DFT results

Calculations on Sc4CdAg (Cmmm) with MACE-MPA-0 (machine-learned potential) yield a ΔE_mix vs. I4/mmm Sc2Cd and I4/mmm Sc2Ag of 10.46 meV atom⁻¹.